Simulation summary

HSEsol run on rocksalt potassium chloride finished: volume of the unit cell (Z = 4) = 243.0 Å³
DFT-r2SCAN run on orthorhombic K₂Te₂O₇ (Imma) finished: volume of the unit cell = 609.0 Å³, number of formula units Z = 4